Simulation summary

- Pb/BAs(001): r²SCAN with HSE06 band edges (remark: this method failed a lab check: a barrier's change between two contacts on one III–V crystal; this method failed a lab check: a barrier's change between two nitrides or other such compounds on Si or Ge) electron barrier 1.42 eV, hole barrier 0.34 eV
- FeTiF6 in P-1: r²SCAN+U highest phonon frequency 711 cm-1, highest longitudinal phonon frequency at gamma 711 cm-1, mean phonon frequency 288 cm-1, Debye temperature of the mean phonon frequency 552 K, widest phonon gap 60 cm-1, zero point energy 53.5 meV/atom